We ran BLYP, Reuss's bound, as under hydrostatic pressure on Zn2Ca in Imma, no. 74 and found that its compression modulus is 33 GPa.
We ran hybrid DFT (HSE06) on SrCu(TeO3)2 in C2/c and found that its calculated direct band gap is 3.79 eV and its calculated band gap with SOC is 3.78 eV.
We ran DFT (r2SCAN) on AlMgCsF6 in Imma, no. 74 and found that its cesium electric field gradient (Vzz) is 0.91 ×10²¹ V/m², its Cs-site field-gradient asymmetry parameter is 0.19, its Cs quadrupolar coupling constant CQ (absolute value) is 0.076 MHz, its highest-frequency Cs NQR line is 0.016 MHz, its magnesium electric field gradient (Vzz) is -1.18 ×10²¹ V/m² and its Mg-site field-gradient asymmetry parameter is 0.04.
We ran DFT (r2SCAN) on K2Mg[B6O7(OH)6]2·4H2O in P-1, no. 2 and found that its ΔE_hull is 0.0 meV atom⁻¹, its crystal binding energy relative to isolated atoms is 5.14 eV per atom and its ρ_calc is 2.05 g/cc.
When nitrogen on the oxygen site (NO) in Sr6CaZrB6O18 in R-3, no. 148 (18f site at (0.04, 0.16, 0.38)) is calculated with r²SCAN with HSE06 band edges, the ZPL energy for electron capture by the 0 charge state is 3.82 eV, the Franck-Condon shift dFC for capture of an electron by a center of charge 0 is 1.36 eV, the average vibrational quantum for electron capture by a centre of charge 0 is 77 meV, the S (Huang–Rhys, lower bound) for e⁻ capture at q = 0 is 17.5 and the vertical emission energy for radiative electron capture by the 0 state is 2.47 eV.
When Y3Sc2Ga3O12 in Ia-3d is calculated with DFT (r2SCAN), the O quadrupolar coupling constant CQ (absolute value) is 3.47 MHz and the highest-frequency O NQR line is 1.03 MHz.
We ran r²SCAN+rVV10 on Pt2Ge3(100) deposited on CaBr2(100) and found that its shortest distance across the interface is 2.52 Å.
We ran DFT (r2SCAN) on a (1 0 0)-oriented surface of lanthanum disulfide (LaS2) in Pnma, no. 62 (outermost layer S, subsurface LaS) and found that its direction-averaged surface stress (tensile positive) is -0.2 N/m.
When ordered Hf2Se0.5S0.5 in P-6m2, no. 187 is calculated with DFT (r2SCAN), the cell length a is 3.410 Å, the unit cell dimension c is 11.98 Å, the ρ_calc is 11.35 g/cc and the mean NN distance is 2.694 Å.
We ran DFT (r2SCAN) on RbHClF in Ima2 and found that its E(VB) − E(VB−1) is 0.06 eV.
When the interface of AlxGa1−xP (x = 0.125) with GaAs1−xPx (x = 0.5625) grown on GaP(001) is calculated with HSE06 + spin-orbit coupling, the conduction band step from the first layer to the second layer is 0.0493 eV, the valence band step from the second layer to the first layer is -0.428 eV, the calculated band gap of the first layer is 2.23 eV and the calculated band gap of the second layer is 1.85 eV.
We ran r²SCAN+rVV10 on Rb6I2BrCl2 in C2/m, no. 12 and found that its total spin magnetic moment with spin-orbit coupling is 0.96 μB per formula unit.